Computed values

rVV10 gives VMo3SSe7 (space group P3m1, #156) a net magnetic moment of 0.08 μB/atom.
r²SCAN predicts that Pt2Cu5Ge (100) (space group Pbam, #55) (13.1 Å thick film) has a surface energy of 1.72 J/m2.
r²SCAN gives the neutral O vacancy in Nb2(PO4)3 (space group C2/c, #15) (8f position, fractional coordinates 0.07, 0.43, 0.92, oxygen-rich environment) a formation energy of 4.52 eV.
r²SCAN predicts that BaPdO2 (space group Cmcm, #63) (T = 600 K) has a median speed (heat carriers along the best direction) of 2.6 km/s and a median lifetime (heat carriers along the best direction) of 1.7 ps.
r2SCAN+rVV10 gives C16H22O2 (space group P-1, #2) an elastic constant (C44) of 9.1 GPa, an elastic constant (C55) of 6.5 GPa, an elastic constant (C66) of 5.1 GPa, an elastic constant (C14) of 1.8 GPa, an elastic constant (C15) of 1.4 GPa and an elastic constant (C16) of -2.2 GPa.
r²SCAN gives a randomly mixed alloy of ScxAl1−xN (x = 0.969) (space group Fm-3m, #225) a mixing energy of 15.0 meV/atom, an interaction parameter of 1.006 eV per shared site, a density of 4.30 g/cm³ and a volume above Vegard's law of 0.2 %.
r²SCAN gives the neutral Sc vacancy in Sc2GaAl2N5 (space group R-3m, #166) (supercell size: 40 atoms, reference: pure elements) a formation energy of 9.21 eV.
r²SCAN gives SrAu2P4 (space group Fddd, #70) (T = 600 K) a lattice thermal conductivity within one 100 nm grain (a) of 1.5 W/(m K), a lattice thermal conductivity within one 100 nm grain (b) of 1.7 W/(m K) and a lattice thermal conductivity within one 100 nm grain (c) of 0.32 W/(m K).
r²SCAN predicts that LaRu2B2 (space group Fddd) has a quadrupole coupling size (Ru) of 149 MHz, a highest NQR line (Ru) of 42.7 MHz, a field gradient Vzz (B) of -1.06 ×10²¹ V/m², a field gradient's asymmetry (B) of 0.78, a quadrupole coupling size (B) of 1.04 MHz and a highest NQR line (B) of 0.572 MHz.
r²SCAN predicts that BaPdTeO6 (space group P312) has an electron density of states mass of 3.5 m_e, an effective density of conduction states at 300 K of 1.6e+20 per cm³, a distance to the next conduction band of 0.50 eV, a hole mass of 4.4 m_e, a hole density of states mass of 5.7 m_e and an effective density of valence states at 300 K of 3.4e+20 per cm³.
r²SCAN gives Pb on CdSe(0001) an interface energy of 0.121 J/m².
r²SCAN predicts that alpha-sodium aluminate has an electron mass (in the ab plane) of 0.43 m_e and an electron mass (along c) of 0.41 m_e.
r²SCAN gives Sr2Rh4Sn3Bi (space group P-4m2, #115) a colour CIELAB (L*) of 77, a colour CIELAB (a*) of 4, a colour CIELAB (b*) of 7 and a colour CIELAB (C*) of 8.
r2SCAN+SOC predicts that holes in potassium tetrafluoroaurate (space group I4/mcm, #140) (remark: The holes are so heavy that they may hop rather than move in bands, which the calculation assumes) has a Seebeck coefficient at 900 K (doping 1e+18 per cm³) of 849 μV/K, a Seebeck coefficient at 900 K (doping 1e+19 per cm³) of 651 μV/K, a Seebeck coefficient at 900 K (doping 1e+20 per cm³) of 452 μV/K and a Seebeck coefficient at 900 K (doping 1e+21 per cm³) of 250 μV/K.
r2SCAN+rVV10 predicts that RbNdS2 (space group R-3m, #166) (remark: 4f levels left out) has an energy above hull of 0.0 meV/atom and a density of 4.20 g/cm³.
r²SCAN gives Sr3Ga2N4 (space group Pnna, #52) a bulk modulus of 89 GPa.
r2SCAN+SOC gives holes in YZnSn (space group P63/mmc) (remark: The undoped crystal's own electrons and holes change the coefficient by 10 μV/K or more up to 10²¹ per cm³ at 300 K, up to 10²¹ at 600 K and up to 10²¹ at 900 K, and the second set's often at heavier doping and lower temperature too. Those values, of which some even have their sign reversed, hang on the overlap, and on giving electrons and holes the same relaxation time. r2SCAN can close a real gap. HSE06 gives these bands no gap) a Seebeck coefficient at 900 K (doping 1e+18 per cm³) of -27 μV/K, a Seebeck coefficient at 900 K (doping 1e+19 per cm³) of -27 μV/K, a Seebeck coefficient at 900 K (doping 1e+20 per cm³) of -26 μV/K and a Seebeck coefficient at 900 K (doping 1e+21 per cm³) of -9 μV/K.
r2SCAN+rVV10 gives Rb2GeCl4F2 (space group C2/m) an energy above hull of 33 meV/atom, a cohesive energy of 3.54 eV/atom and a density of 3.23 g/cm³.
r²SCAN predicts that Nb2CP MAX phase has a reflectance (450 nm) of 47 %, a reflectance (550 nm) of 49 %, a reflectance (633 nm) of 53 % and a reflectance (650 nm) of 54 %.
r²SCAN predicts that RbPuF5 (space group C2/c, #15) has a distance to the next valence band of its spin of 0.00 eV and a distance to the valence top of the other spin of 2.64 eV.
r2SCAN+SOC gives CdGaCrO4 (space group Imma, #74) an orbital moments (spins along a, Cr) of -0.026 μB and an orbital moments (spins along b, Cr) of -0.024 μB.
r²SCAN predicts that Rb2CaMgSb2 (space group P-4m2, #115) (under uniaxial strain of +0.5% in the [001] direction) has a mean electron effective mass of 0.19 m_e.
HSE gives the (001) surface of NiScON (space group P4/mmm) (ending in NiO over ScN, from the bulk band edges) a surface ionization energy of 4.44 eV.
PBEsol+DMFT predicts that Cu2GaMnSe4 (space group C2, #5) has a largest lasting moment of a d shell in the paramagnet of 4.211 μB and a largest instantaneous moment of a d shell of 4.291 μB.